Simulation summary

We ran r²SCAN on monoclinic AgInTe3Zn [Cm, monoclinic] and found that its volume of the unit cell is 385.5 Å³, its number of atoms in the cell is 12 and its volume per atom is 32.13 Å³.

We ran N12 on monoclinic Al2GaHf2W [C2/m, monoclinic] and found that its volume of the unit cell is 204.7 Å³ and its number of atoms in the cell is 12.